Task: estimate the vdW-DF3-opt1 result for hexagonal CsNaS (space group P-6m2, #187).
Answer: cell volume (Z = 1) 93.32 Å³

Task: estimate the DFT (r2SCAN) result for cubic F2Sr (space group Fm-3m, #225).
Answer: cell volume (12 atoms) 194.2 Å³

Q: What does DFT (r2SCAN) give for tetragonal Co5Cr2Ni (space group I4/mmm, #139)?
A: The cell volume is 182.1 Å³ and the number of formula units Z is 2.

Q: What does DFT (r2SCAN) give for orthorhombic Cu8Ge3Hg4PdS8Te8 (space group Imm2, #44)?
A: The cell volume (Z = 2) is 1531 Å³ and the volume per atom is 23.92 Å³.